Crystal, Space group, System, Method, Remark, Result, experiment
orthorhombic MnFeAl2, "Cmmm, No. 65", -, r2SCAN meta-GGA, -, cohesive energy 4.06 eV/atom; states at Fermi level 0.38 per eV per atom; unenhanced Sommerfeld coefficient 3.56 mJ/(mol K²); density 5.11 g/cm³, -
AlB2-type MgB2, P6/mmm, -, PET-OMAD-S (machine-learned potential), -, mean linear thermal expansion coefficient at 300 K 4.579 10⁻⁶/K; mean Grüneisen parameter at 300 K 0.732; heat capacity at constant pressure at 300 K 47.94 J/(mol K); entropy at 298.15 K 33.42 J/(mol K), "linear thermal expansion coefficient = 8.1 10⁻⁶/K, heat capacity = 11.43 cal/(mol K) (293 K), standard entropy = 8.6 cal/(mol K) (298 K)"
Sc5As4Se, I4/m, -, "r2SCAN+rVV10, harmonic, at constant volume", -, harmonic heat capacity at 298 K by r2SCAN 232 J/(mol K), -
MnGe53, F-43m, element: Mn, "a learned potential, harmonic, on a structure that the potential relaxed and DFT didn't", -, ratio of the lowest phonon gap's upper edge to its lower (1 if there is no gap) by a learned potential 1; zero-point energy by a learned potential 35.9 meV per atom; vibrational entropy at 298 K by a learned potential 1685 J/(mol K); mean frequency of Mn's vibrations by a learned potential 192 cm⁻¹; root-mean-square displacement of Mn along one axis at 298 K by a learned potential 0.110 Å, -
PdF4, Fdd2, -, r2SCAN meta-GGA, -, vibrational entropy (50 K) 10.0 J/(mol K); vibrational entropy (100 K) 32.0 J/(mol K); vibrational entropy (200 K) 76.0 J/(mol K); vibrational entropy (298 K) 112.5 J/(mol K); vibrational entropy (600 K) 189.0 J/(mol K); vibrational entropy (1000 K) 250.0 J/(mol K), -
cubic IrSbTe, "P213, No. 198", -, r2SCAN meta-GGA, -, vibrational entropy (50 K) 8.7 J/(mol K); vibrational entropy (100 K) 33.6 J/(mol K); vibrational entropy (200 K) 75.3 J/(mol K); vibrational entropy (298 K) 103.2 J/(mol K); vibrational entropy (600 K) 153.9 J/(mol K); vibrational entropy (1000 K) 192.0 J/(mol K), -
tetragonal CaNi2P2, "I4/mmm, No. 139", -, r2SCAN meta-GGA, -, energy above hull 0.0 meV/atom; cohesive energy 4.56 eV/atom; states at Fermi level 0.41 per eV per atom; unenhanced Sommerfeld coefficient 4.75 mJ/(mol K²); density 5.17 g/cm³, -
MgCrON, P4/mmm, -, r2SCAN meta-GGA, -, energy above hull 419 meV/atom; cohesive energy 4.71 eV/atom; states at Fermi level 0.21 per eV per atom; unenhanced Sommerfeld coefficient 1.96 mJ/(mol K²); density 4.78 g/cm³, -
cubic In4BiSb3, "P-43m, No. 215", -, PET-OMAD-S (machine-learned potential), -, mean linear thermal expansion coefficient at 300 K 9.920 10⁻⁶/K; mean Grüneisen parameter at 300 K 1.040; heat capacity at constant pressure at 300 K 195.68 J/(mol K); entropy at 298.15 K 362.80 J/(mol K), -
tetragonal Sc2CoIn, "P4/mmm, No. 123", "-1.5% biaxial strain in the (100) plane, other dimensions held", PBEsol+DMFT, -, electronic heat capacity coefficient γ 12.232 mJ/(mol K²), -
rhombohedral ordered Ta0.5Nb0.5C, "R-3m, No. 166", -, "r2SCAN, harmonic", -, ratio of the lowest phonon gap's upper edge to its lower (1 if there is no gap) by r2SCAN 2.32; zero-point energy by r2SCAN 69.7 meV per atom; vibrational entropy at 298 K by r2SCAN 39.2 J/(mol K), -
tetragonal CaAg2Au4, "I4/mmm, No. 139", -, r2SCAN meta-GGA, -, energy above hull 6 meV/atom; cohesive energy 3.45 eV/atom; states at Fermi level 0.33 per eV per atom; unenhanced Sommerfeld coefficient 5.46 mJ/(mol K²); density 12.65 g/cm³; formation energy with spin-orbit coupling -0.374 eV/atom, -
tetragonal Eu4AsS3, "I4/mmm, No. 139", -, r2SCAN+rVV10, -, energy above hull 0.0 meV/atom; cohesive energy 4.98 eV/atom; states at Fermi level 1.12 per eV per atom; unenhanced Sommerfeld coefficient 21.12 mJ/(mol K²); density 6.33 g/cm³, -
Ti3Ni3PdAs4, Pm, -, r2SCAN meta-GGA, -, energy above hull 22 meV/atom; cohesive energy 4.70 eV/atom; states at Fermi level 0.21 per eV per atom; unenhanced Sommerfeld coefficient 5.6 mJ/(mol K²); density 7.30 g/cm³, -
tetragonal ordered ZrNbSi0.25Ge0.75, "I4mm, No. 107", -, PBEsol+DMFT, -, electronic heat capacity coefficient γ 3.693 mJ/(mol K²), -
non-crystalline InSnZnWOx (In:Sn:Zn:W = 40:23:23:14), -, -, r2SCAN+rVV10, a learned potential made the glass, vibrational entropy at 300 K 2.63 k_B per atom; zero-point energy 64.9 meV/atom, -
rhombohedral KRuO3(10-11) slab, "R-3m, No. 166", 8.9 Å film, PBEsol+DMFT, -, electronic heat capacity coefficient γ 6.130 mJ/(mol K²), -
Zr2Cu2Ga, Immm, -, r2SCAN meta-GGA, -, energy above hull 85 meV/atom; cohesive energy 4.72 eV/atom; states at Fermi level 0.75 per eV per atom; unenhanced Sommerfeld coefficient 8.85 mJ/(mol K²); density 7.49 g/cm³, -
pyrite-type palladium pernitride (PdN2), -, -, r2SCAN meta-GGA, -, isochoric heat capacity (50 K) 9.3 J/(mol K); isochoric heat capacity (100 K) 24.9 J/(mol K); isochoric heat capacity (200 K) 45.9 J/(mol K); isochoric heat capacity (298 K) 55.5 J/(mol K); isochoric heat capacity (600 K) 66.6 J/(mol K); isochoric heat capacity (1000 K) 71.1 J/(mol K), -
monoclinic Ti4Rh3Pd2, "C2/m, No. 12", -, r2SCAN meta-GGA, -, energy above hull 103 meV/atom; cohesive energy 5.46 eV/atom; states at Fermi level 0.59 per eV per atom; unenhanced Sommerfeld coefficient 12.51 mJ/(mol K²); density 8.75 g/cm³, -
tetragonal MgNi4As2, "P42/mnm, No. 136", -, PBEsol+DMFT, -, electronic heat capacity coefficient γ 12.866 mJ/(mol K²), -
trigonal CeAlSi2, "P-3m1, No. 164", -, r2SCAN meta-GGA, -, energy above hull 0.0 meV/atom; cohesive energy 4.75 eV/atom; states at Fermi level 0.38 per eV per atom; unenhanced Sommerfeld coefficient 3.60 mJ/(mol K²); density 4.45 g/cm³, -
orthorhombic Au4InBi, "Cmcm, No. 63", -, r2SCAN meta-GGA, -, energy above hull 62 meV/atom; cohesive energy 3.10 eV/atom; states at Fermi level 0.30 per eV per atom; unenhanced Sommerfeld coefficient 4.26 mJ/(mol K²); density 14.57 g/cm³; formation energy with spin-orbit coupling -0.011 eV/atom, -
tetragonal Ti2As, "I4/mmm, No. 139", -, r2SCAN meta-GGA, -, energy above hull 5 meV/atom; cohesive energy 5.01 eV/atom; states at Fermi level 0.60 per eV per atom; unenhanced Sommerfeld coefficient 4.26 mJ/(mol K²); density 5.94 g/cm³, -
orthorhombic CeRhAs, "Pnma, No. 62", -, r2SCAN meta-GGA, -, vibrational entropy (50 K) 19.8 J/(mol K); vibrational entropy (100 K) 50.7 J/(mol K); vibrational entropy (200 K) 94.8 J/(mol K); vibrational entropy (298 K) 123.0 J/(mol K); vibrational entropy (600 K) 174.0 J/(mol K); vibrational entropy (1000 K) 212.1 J/(mol K), -
Mn2CoNi, Cmmm, -, PBEsol+DMFT, -, electronic heat capacity coefficient γ 47.92 mJ/(mol K²), -
PdZn with Fe on 4 of 10 Pd sites, -, -, r2SCAN meta-GGA, it fails the test of stability, volume change on forming from the elements -3.02 %; heat of formation -0.294 eV/atom; energy above competing phases 0.069 eV/atom, -
tetragonal YNbCo4B4, "P4/mmm, No. 123", -, r2SCAN meta-GGA, -, energy above hull 42 meV/atom; cohesive energy 5.89 eV/atom; states at Fermi level 0.59 per eV per atom; unenhanced Sommerfeld coefficient 14.0 mJ/(mol K²); density 7.21 g/cm³, -
tetragonal TaCoIr2, "I-4m2, No. 119", -, PBEsol+DMFT, -, electronic heat capacity coefficient γ 9.844 mJ/(mol K²), -
tetragonal ordered Zr0.25Ti0.75Au, "P4mm, No. 99", -, r2SCAN meta-GGA, -, energy above hull 40 meV/atom; cohesive energy 4.66 eV/atom; states at Fermi level 0.51 per eV per atom; unenhanced Sommerfeld coefficient 2.40 mJ/(mol K²); density 12.03 g/cm³; formation energy with spin-orbit coupling -0.507 eV/atom, -
tetragonal CmIr2P2, "P4/nmm, No. 129", -, r2SCAN meta-GGA, -, energy above hull 0.0 meV/atom; cohesive energy 6.00 eV/atom; states at Fermi level 0.33 per eV per atom; unenhanced Sommerfeld coefficient 0.95 ×10⁻⁴ k_B/K per atom; density 14.09 g/cm³; net moment 0.00 μB per formula unit, -
hexagonal iron diboride(10-10) slab (FeB2), "P63/mmc, No. 194", 7.2 Å film, PBEsol+DMFT, -, electronic heat capacity coefficient γ 6.486 mJ/(mol K²), -